Simulation summary

Task: estimate the LDA result for CdSe4Zn3 in I-42m.
Answer: volume of the unit cell (16 atoms) 363.8 Å³

Task: estimate the r2SCAN+rVV10 result for Ba2W3O10 in C2/m.
Answer: volume of the conventional unit cell (Z = 4) 801.6 Å³

Task: estimate the MACE-MPA-0 (machine-learned potential) result for Ru2CoPtAl4 in Cmmm.
Answer: unit-cell volume (16 atoms) 213.7 Å³

Task: estimate the MACE-MPA-0 (machine-learned potential) result for CdCoSe4Sn in I-4 (remark: not the ground state).
Answer: unit cell volume (14 atoms) 386.2 Å³

Q: What does r2SCAN+U give for AlO32W8Y7 in Fmmm?
A: The cell volume V is 2429 Å³, the number of formula units Z is 4 and the volume per atom is 12.65 Å³.

Task: estimate the r2SCAN result for CdGe2Mg3N8Si2 in P1.
Answer: unit cell volume (16 atoms) 184.2 Å³ and volume per atom 11.51 Å³

Task: estimate the PBE result for NbO5Ta in Pmm2.
Answer: conventional cell volume 179.0 Å³ and number of atoms in the cell 14

Task: estimate the HSE06 result for SrMnSn3 in Pm-3m (remark: not the ground state).
Answer: unit-cell volume (Z = 1) 145.2 Å³

Q: What does r2SCAN give for cubic Cl3CsYb?
A: The cell volume (Z = 1) is 158.3 Å³.

Q: What does r2SCAN give for cadmium(II) sulfide (CdS) in P63/mmc?
A: The unit cell volume is 96.72 Å³ and the number of formula units Z is 2.

Q: What does vdW-DF2 give for Au2Sb in P4/nmm?
A: The cell volume V (6 atoms) is 144.2 Å³.

Q: What does rVV10 give for palladium (Pd)?
A: The cell volume V (4 atoms) is 63.04 Å³.

Task: estimate the r2SCAN+rVV10 result for CaTiO3 in R-3.
Answer: unit-cell volume (hexagonal axes) 359.8 Å³ and number of formula units Z 6

Task: estimate the r2SCAN result for Ni5RuZn6 in Cmmm.
Answer: conventional cell volume (24 atoms) 285.1 Å³

Q: What does r2SCAN give for Ir3Si4 in C2/m?
A: The unit cell volume is 215.6 Å³ and the number of atoms in the cell is 14.

Q: What does PBE give for body-centered cubic potassium metal (remark: doubtful)?
A: The cell volume is 147.2 Å³ and the number of atoms in the cell is 2.

Q: What does r2SCAN give for Ca5V3O13 in P63/m?
A: The conventional cell volume is 580.4 Å³, the number of formula units Z is 2 and the volume per atom is 13.82 Å³.

Q: What does LDA give for selenium (Se) in Pm-3m?
A: The unit cell volume is 21.35 Å³, the number of atoms in the cell is 1 and the volume per atom is 21.35 Å³.

Task: estimate the MACE-MPA-0 (machine-learned potential) result for Au2CaMg in P4/mmm.
Answer: conventional cell volume (4 atoms) 83.82 Å³

Task: estimate the r2SCAN result for Ag3F8 in P-1.
Answer: unit-cell volume (Z = 1) 166.3 Å³

Task: estimate the vdW-DF3-opt1 result for ClCs2KO in P4/mmm.
Answer: cell volume V (Z = 1) 162.9 Å³

Task: estimate the CHGNet 0.3.0 (machine-learned potential) result for cubic perovskite SrNbO3 in Pm-3m.
Answer: unit cell volume 68.29 Å³, number of formula units Z 1 and volume per atom 13.66 Å³

Q: What does revTPSS give for MnNi4 in I4/m?
A: The conventional cell volume (Z = 2) is 107.9 Å³.

Q: What does PET-MAD-S 1.6 (machine-learned potential) give for BaCaAu2Zn2 in C2/m?
A: The unit cell volume is 295.5 Å³ and the number of atoms in the cell is 12.

Q: What does GFN1-xTB (tight binding) give for Sn in P63/mmc?
A: The unit-cell volume is 275.7 Å³, the number of atoms in the cell is 8 and the volume per atom is 34.47 Å³.

Q: What does r2SCAN give for Ca5Co3O16Si4 in P-1?
A: The cell volume V is 351.7 Å³ and the number of atoms in the cell is 28.

Q: What does PBEsol give for Y3Cu4Si4 in Immm?
A: The unit-cell volume is 358.6 Å³ and the number of formula units Z is 2.

Q: What does r2SCAN give for In3Li in Pm-3m?
A: The cell volume V is 91.81 Å³, the number of atoms in the cell is 4 and the volume per atom is 22.95 Å³.

Task: estimate the PBE result for WZr2SnS8 in C2/m.
Answer: conventional cell volume (24 atoms) 567.0 Å³

Q: What does PBEsol give for InNbO4 in C2/m?
A: The unit-cell volume is 340.3 Å³ and the number of atoms in the cell is 24.

Task: estimate the r2SCAN result for IK2N3 in P4/mbm.
Answer: volume of the conventional unit cell 283.8 Å³ and number of formula units Z 2

Task: estimate the r2SCAN+U result for CuFeHf2O6 in Pca21.
Answer: conventional cell volume (40 atoms) 524.4 Å³